Simulation summary

crystal, symmetry, method, result
ClH2LuO2, P2_1/m, r²SCAN+rVV10, elastic constant (C46) 5.4 GPa
HfTiCo2Ir2Zn2, P-4m2, DFT (r2SCAN), elastic constant (C11) 306 GPa; elastic constant (C12) 92.9 GPa; elastic constant (C13) 150 GPa; elastic constant (C33) 268 GPa; elastic constant (C44) 106 GPa; elastic constant (C66) 25.9 GPa
weberite-type La3TaO7, Cmcm, DFT (r2SCAN), elastic constant (C44) 63.6 GPa; elastic constant (C55) 91.7 GPa; elastic constant (C66) 69.0 GPa
BiCl3KNO3, P2_1/c, DFT (r2SCAN), elastic constant (C44) 10.4 GPa; elastic constant (C55) 6.6 GPa; elastic constant (C66) 10.1 GPa; elastic constant (C15) 2.9 GPa; elastic constant (C25) -0.5 GPa; elastic constant (C35) -0.2 GPa